CaTiSb(PO₄)₃ (R3c) / r²SCAN / electrons per atom (filled shells, P 3p): 1.0 / band centre from the valence band top (filled shells, P 3p): -5.52 eV / electrons per atom (filled shells, O 2p): 5.0 / band centre from the valence band top (filled shells, O 2p): -3.32 eV
BaPbSe2 (R-3m) / GLLB-SC / hole mass (harmonic mean over directions): 0.443 m_e
NdYBr₃ (C2/m) / r2SCAN+rVV10 (remark: 4f levels left out) / energy above hull: 0.0 meV/atom / density: 5.09 g/cm³
Y₅ScN₆ (C2/m), electron carriers / r2SCAN+SOC (remark: The undoped crystal's own electrons and holes change the coefficient by 10 μV/K or more up to 10¹⁸ per cm³ at 600 K and up to 10¹⁹ at 900 K, and the second set's often at heavier doping and lower temperature too. Those values hang on the gap, and on giving electrons and holes the same relaxation time. r2SCAN usually makes a gap too narrow. HSE06 gives these bands a gap of 1.05 eV) / highest power factor over relaxation time (300 K): 9.4 ×10¹⁰ W/(m K² s) / highest power factor over relaxation time (600 K): 25 ×10¹⁰ W/(m K² s) / highest power factor over relaxation time (900 K): 45 ×10¹⁰ W/(m K² s)
CH₇F₅N₆O₂S (P1̄) / r2SCAN+rVV10 / shear modulus: 7.6 GPa / Young's modulus: 20.0 GPa / Poisson ratio: 0.32 / density: 2.14 g/cm³ / hydrostatic bulk modulus: 16.8 GPa / universal anisotropy index: 3.4
gamma-CaSO₄ (P6₂22) / r²SCAN / mean on site force constant (Ca): 114 N/m / mean on site force constant (S): 1271 N/m / mean on site force constant (O): 370 N/m
CsCaPS₄ (P2₁/m) / r2SCAN+rVV10 / mean Bader charge (Cs): 0.84 e / mean Bader charge (Ca): 1.55 e / mean Bader charge (P): 1.61 e / mean Bader charge (S): -1.00 e
KMgBi (P4/nmm), valence-band holes / r2SCAN+SOC (remark: The undoped crystal's own electrons and holes change the coefficient by 10 μV/K or more up to 10¹⁸ per cm³ at 600 K and up to 10¹⁹ at 900 K, and the second set's often at heavier doping and lower temperature too. Those values, of which some even have their sign reversed, hang on the gap, and on giving electrons and holes the same relaxation time. r2SCAN usually makes a gap too narrow. HSE06 gives these bands a gap of 0.46 eV) / Seebeck coefficient at 300 K (doping 1e+18 per cm³): 450 μV/K / Seebeck coefficient at 300 K (doping 1e+19 per cm³): 252 μV/K / Seebeck coefficient at 300 K (doping 1e+20 per cm³): 71 μV/K / Seebeck coefficient at 300 K (doping 1e+21 per cm³): 32 μV/K
LiMn(PO₄)(OH) (P1̄) / r2SCAN+U / distance to the next valence band of its spin: 0.22 eV
La3Pt8Au (R3m) / r²SCAN / absorption of a small sphere in water (400 to 700 nm): 13 μm²/μm³ / absorption of a small sphere in water (700 to 1350 nm): 4.3 μm²/μm³
Pb₂SSe, freestanding sheet / HSE06@PBE (remark: doubtful) / ionization potential: 4.7 eV
Na2BaSi2O6 (P21), at 300 K / r²SCAN / frequency below which heat is carried in 100 nm grains (50%): 68 cm-1 / frequency below which heat is carried in 100 nm grains (90%): 652 cm-1
Zn₄O(AsO₄)₂ (P2₁/c), Mo atom occupying an As lattice site (MoAs), site multiplicity 4, Wyckoff letter e, coordinates 0.34 0.5 0.73 / r2SCAN with HSE06 band edges (remark: further charges may be stable) / unpaired electrons (charge +1): 0.00 / unpaired electrons (charge 0): 1
HfGaSn (Cmcm) / r²SCAN / mean Bader charge (Hf): 1.32 e / mean Bader charge (Ga): -0.87 e / mean Bader charge (Sn): -0.45 e
β-Ga₂Se₃, Mg atom occupying a Ga lattice site (MgGa), Wyck. 4a, frac. coords. 0 0.09 0 / DD-RSH-CAM (remark: further charges may be stable) / transition level above valence band (0/-1): 0.52 eV / transition level below conduction band (0/-1): 2.00 eV
LaSb₂O₄Cl (P4/mmm) / SevenNet-l3i5 (machine-learned potential) / volume: 17 Å³ per atom
FeCo14Ge (P4/mmm) / r²SCAN / bulk modulus: 195 GPa
KTaOBr₄ (C2) / r2SCAN+rVV10 / energy above hull: 0.0 meV/atom / cohesive energy: 4.34 eV/atom / density: 4.93 g/cm³ / formation energy with spin-orbit coupling: -1.759 eV/atom
Cs₂CuFe₃F₁₂ (P1̄) / r2SCAN+U / mean Bader basin volume (Cs): 38.3 Å³ / mean Bader basin volume (Cu): 8.8 Å³ / mean Bader basin volume (Fe): 7.9 Å³ / mean Bader basin volume (F): 14.7 Å³
La3MgAg2 (P4/mmm) / r²SCAN / states at the Fermi level: 0.81 per eV per atom
Sc₈Ta (I4/mmm) / r²SCAN / plasma frequency: 1.41 eV / rms Fermi velocity: 1.26 ×10⁵ m/s / resistivity times mean free path: 34.9 ×10⁻¹⁶ Ω m² / lowest plasma frequency: 1.32 eV / highest plasma frequency: 1.59 eV / resistivity times mean free path along best axis: 28.6 ×10⁻¹⁶ Ω m²
YIr₂P₂ (100) surface (P4/nmm), 4.1 Å thick / r2SCAN+D3(BJ)-ATM / density of states within about 0.2 eV of the Fermi level: 0.752 states/eV per atom
double perovskite Ca₂InSbO₆ / HSE06 / electronic permittivity: 3.72 / refractive index: 1.93 / birefringence: 0.012 / reflectance below the gap: 0.100 / electronic polarisability: 14.2 Å³ per formula unit
TiPt₂Al₂ (Pmmn) / r²SCAN / mean Bader charge (Ti): 1.58 e / mean Bader charge (Pt): -2.71 e / mean Bader charge (Al): 1.92 e
Ca₂LaSbO₆ (P2₁/c) / r²SCAN / electrons per atom (filled shells, La 5d): 1.2 / band centre from the valence band top (filled shells, La 5d): -2.39 eV / electrons per atom (filled shells, La 4f): 0.3 / band centre from the valence band top (filled shells, La 4f): -1.31 eV / electrons per atom (filled shells, Sb 5s): 0.7 / band centre from the valence band top (filled shells, Sb 5s): -7.06 eV
SrZnSbF (P4/nmm), 300 K / r²SCAN (remark: These force constants put the top of the spectrum at 290 cm⁻¹, where frozen waves give 316, so the fit is doubtful) / lattice thermal conductivity: 2.5 W/(m K) / isotopically pure lattice thermal conductivity: 2.5 W/(m K) / lattice thermal conductivity in 100 nm grains: 1.9 W/(m K) / lattice thermal diffusivity: 1.4 mm²/s / isochoric heat capacity: 1.81 MJ/(m³ K) / heat capacity weighted anharmonic linewidth percent of frequency: 3.1
FeCo₆Ge₃ (001) surface (P2₁/m) / r²SCAN / work function: 4.6 eV
WMo₂O₇ (Cc) / r2SCAN+rVV10 / density: 7.14 g/cm³ / energy above competing phases: 53 meV/atom / cohesive energy: 6.21 eV/atom / states at Fermi level: 0.27 per eV per atom
Mg₅InBi₄ (C2/m) / r2SCAN+rVV10 / nearest neighbours (Mg–Bi): 2.87 Å / nearest neighbours (In–Bi): 3.13 Å
NaAg₂CrBr₆ (R3) / r2SCAN+U+rVV10 shifted to the HSE06 gap / refractive index at long wavelengths: 2.10 / electronic permittivity: 4.39 / refractive index at 589 nm: 2.27 / birefringence at long wavelengths: 0.026 / birefringence at 589 nm: 0.033 / onset of direct absorption at 1 per μm: 2.31 eV
BeS (P42/mnm) / GGA-PBEsol / lowest optical phonon at the zone centre (negative if imaginary): 65.84 cm⁻¹ / mean lattice thermal conductivity at 300 K: 71.67 W/(m K) / lattice thermal conductivity across the c axis at 300 K: 56.76 W/(m K) / lattice thermal conductivity along the c axis at 300 K: 101.5 W/(m K) / mean lattice thermal conductivity at 300 K with a single isotope of each element: 75.34 W/(m K)
Mg₅RhAu₂ (Pbam) / r²SCAN / nearest neighbours (Mg–Rh): 2.66 Å / nearest neighbours (Mg–Au): 2.79 Å